Calculated properties

Q: What does DFT (r2SCAN) give for AsB$_{2}$K$_{6}$PSb$_{2}$ in No. 1?
A: The volume of the unit cell (Z = 1) is 404.1 Å³.

Q: What does r²SCAN+U give for CoMgO$_{3}$Pd in No. 156?
A: The cell volume V is 777.7 Å³, the number of formula units Z is 13 and the volume per atom is 9.970 Å³.

Q: What does rev-vdW-DF2 give for SrGe2P2 in R-3m?
A: The cell volume (hexagonal axes) is 333.8 Å³ and the number of atoms in the cell is 15.

Task: estimate the PET-OMat-S (machine-learned potential) result for Al$_{4}$NiPb in No. 123.
Answer: volume of the unit cell 118.6 Å³, number of formula units Z 1 and volume per atom 19.76 Å³

Task: estimate the DFT (r2SCAN) result for K$_{5}$Mo$_{11}$O$_{31}$ in No. 38.
Answer: volume of the conventional unit cell 1177 Å³, number of atoms in the cell 94 and volume per atom 12.52 Å³

Task: estimate the DFT (r2SCAN) result for Ti2NbAl2 in C2/m.
Answer: volume of the unit cell 329.6 Å³, number of atoms in the cell 20 and volume per atom 16.48 Å³

Q: What does DFT (r2SCAN) give for AgCl$_{6}$IrTl$_{2}$ in No. 164?
A: The unit cell volume is 280.0 Å³, the number of atoms in the cell is 10 and the volume per atom is 28.00 Å³.

Q: What does PET-OMat-S (machine-learned potential) give for AlLa$_{2}$O$_{6}$Sc in No. 148?
A: The conventional cell volume (hexagonal axes, 30 atoms) is 369.4 Å³.